| crystal | symmetry | theory | result |
|---|---|---|---|
| C36H30Te6 | P-1 | r2SCAN+D3(BJ) | conventional cell volume (Z = 1) 874.5 Å³ |
| Mn3Fe3PdNi | Cmcm | PBEsol | volume of the unit cell 379.2 Å³; number of atoms in the cell 32 |